Calculations on N-doped NiSi(212)/Si(001) interface (N on Si site) (1.69×10¹⁴ per cm²) with HSE (remark: another sort of site lies lower; a coarse k-mesh; an idealized interface; the same calculation in r2SCAN failed its lab check) yield a shift of the electron barrier (doped less clean) of 0.00 eV. With HSE, we obtain for Ga in place of Si at the interface of C54-TiSi2(111) on Si(001) (1.12×10¹⁴ per cm²) (remark: an idealized interface; the same calculation in r2SCAN failed its lab check) a shift of the electron barrier (doped less clean) of 0.01 eV. With r²SCAN, we obtain for Te substituting for Ge at the Al(001)/Ge(001) interface (1.55×10¹⁴ per cm²) (remark: a lone dopant may differ; an idealized interface; this method failed its lab check) a shift of the electron barrier (doped less clean) of -0.02 eV. Calculations on S in place of N at the interface of Pt(001) on GaN(0001) (0.71×10¹⁴ per cm²) with r²SCAN (remark: an idealized interface; this method failed its lab check on Si and Ge) yield a shift of the electron barrier (doped less clean) of -0.09 eV.